Calculated properties

r²SCAN run on ZnTiWO6 [P-31c] finished: in-plane (ab) hole effective mass = 2.7 m₀, m*h,∥c = 0.88 m₀